DFT results

interstitial copper impurity at the interface between SiO2 and 4H-SiC(0001), 1.74×10¹⁴ cm⁻² / hybrid DFT (HSE06) (remark: an idealized interface; this method failed its lab check) / segregation energy E_seg referenced to 4H-SiC bulk (negative = favors interface) -3.27 eV
rutile O2Sn, Zn(Sn)–Zn(Sn) / PBE0 / pair binding energy (positive if bound) for Zn(Sn)⁻² + Zn(Sn)⁻¹ ⇌ (Zn(Sn)–Zn(Sn))⁻³ -0.01 eV
CdHgS2 [I-42d], biaxial ε∥ = +0.5%, (100) plane / r2SCAN-L / volume 26 Å^3/atom
Ba3Ge6N2O12 [P-3], at T = 300 K / DFT (r2SCAN) / lattice thermal conductivity along the a axis 2.0 W/(m K) / LTC along the b-axis 2.0 W/(m K) / κ_lat (c axis) 1.2 W/(m K)
AmCrI6 [C2/m] / r2SCAN+U+rVV10 / absolute local spin moment on Cr including SOC 3.28 Bohr magnetons / absolute local spin moment on Am including SOC 5.87 Bohr magnetons / total spin moment (SOC included) 8.92 μB per formula unit
Bi3Te4 [Cmmm] / r2SCAN+rVV10 / average QTAIM atomic volume of Bi 27.9 Å3 / average QTAIM atomic volume of Te 41.4 Å3
CdHgSSe [R3m] / r2SCAN+rVV10 (remark: without LO-TO splitting) / highest optical phonon frequency at Γ 252 1/cm
Ag5O6Pb2 [P-31m], (11-20)-oriented surface, top layer Ag (out of Ag3Pb2), then 2 O / DFT (r2SCAN) / WF 5.8 eV
FeNiP [P-62m], +5.4% shear strain between [11-20] and [0001] / SevenNet-l3i5 (machine-learned potential) (remark: without LO-TO splitting) / highest optical phonon frequency at Γ 420 1/cm
As2Ga3S3SbZn3 [Cm] / PET-OMat-S (machine-learned potential) / Voigt–Reuss–Hill shear modulus 33.69 GPa / Hill Young's modulus EH 84.55 GPa / maximum phonon frequency at Γ (simulation cell) 294.7 1/cm / ΔE_mix vs. R3m ZnGaAsS and R3m ZnGaSbS 2.836 meV atom⁻¹ / Poisson's ratio (Voigt–Reuss–Hill average) 0.255 / aggregate compressional wave velocity VP 4.708 km s⁻¹
Al5AuIrLa [Imm2], (010)-oriented surface, film 11.0 angstroms in thickness / DFT-PBEsol / WF 4.0 eV
Ag3Sn [I4/mmm], (101)-oriented surface, top layer a half-occupied layer of Ag, then Ag and Sn / DFT (r2SCAN) / tensile surface stress τ averaged over in-plane directions 0.5 N/m
Ca2Br3Cl [P-3m1] / r2SCAN+rVV10 / theoretical smallest valence-to-conduction band separation at the same k-point 5.09 eV
C14H15O22S4Sc3 [P-1] / r2SCAN+rVV10 shifted to the HSE06 gap / refractive index at 589 nm in a direction 26° from the a axis 1.61 / refractive index for 589 nm light polarised at an angle of 41° to the b-axis 1.84 / n (λ = 589 nm, E at 38° to c) 1.88
monoclinic InTaO4(110) with a t-ZrO2(100) overlayer / r2SCAN+rVV10 / W_sep 3.24 J/m2 / shortest distance across the interface 1.99 Å / interfacial dipole -0.912 eV
thiospinel CuS4Ti2 / DFT (r2SCAN) / single-axis rms displacement u_rms (Cu, 0 K) 0.046 Å / single-axis rms displacement u_rms (Ti, 0 K) 0.050 Å / single-axis rms displacement u_rms (S, 0 K) 0.049 Å
Co9Li3O16 [P1] / r2SCAN+U / formation enthalpy -1.4 eV atom⁻¹
Ge3La2Pt4Si [P-4m2] / DFT (r2SCAN) / ρλ product along the least favorable axis 39.9 ×10⁻¹⁶ Ω m²
BaN10Si7 [Pc], (010)-oriented surface, top layer N, then Ba, 2 Si and 2 N, from the bulk band edges / DFT (r2SCAN) / surface IP 4.9 eV
LaSbSrTe [R3m], Va(Sr) defect / hybrid DFT (HSE06) / (+2/-2) CTL above the VBM 0.40 eV / (+2/-2) CTL below the CBM 0.51 eV
Cl6NiSr [R-3] / M06-SX (remark: doubtful) / direction-averaged hole mass mh (harmonic mean) 2.873 mₑ
Ge2Si13Sn [P-42m], neutral O(i) defect, calculated in a cell of 32 atoms / evGW0@r2SCAN / theoretical max. energy gap near EF 0.962 eV / theoretical HOMO-LUMO gap 0.962 eV
zircon ErO4V / hybrid DFT (HSE06) / ion-clamped dielectric constant 3.81 / index of refraction 1.95 / birefringence magnitude 0.176 / sub-gap reflectivity R 0.104 / electronic polarisability 8.98 Å³ per formula unit
Ca3SbTe [Cmce] / r2SCAN+SOC / SOC-induced valence-band spin splitting 0.00 meV / spin-splitting coefficient αVB 0.00 eV Å / CB spin splitting 0.00 meV / conduction-band spin-splitting coefficient α 0.00 eV Å